First-principles data

formula; space group; method; result
Ti12PtAl3; P4/mmm; r2SCAN; "largest local spin moment inside an integration sphere 0.31 μ_B; relative energy of the lowest-lying non-altermagnetic spin structure (lowest altermagnet taken as zero) -0.5 meV per magnetic atom"
Gd2Hf2O7; C2/m; r2SCAN; largest local spin moment inside an integration sphere 6.84 μ_B